DFT results

| crystal | symmetry | method | result |
|---|---|---|---|
| Co4B6O13 | I-43m | r2SCAN+U | unit-cell volume (Z = 2) 420.0 Å³ |
| NaSrAlF6 | P312 | optB88-vdW | unit-cell volume 128.0 Å³; number of formula units Z 1; volume per atom 14.22 Å³ |